Calculations on orthorhombic HfZrB3 (space group Cmcm) with DFT-r2SCAN yield an absorption cross section per particle volume (C_abs/V) for a small sphere immersed in water, 400 to 700 nm of 13 μm²/μm³ and an absorption cross section per particle volume (C_abs/V) for a small sphere immersed in water, 700 to 1350 nm of 5.9 μm²/μm³.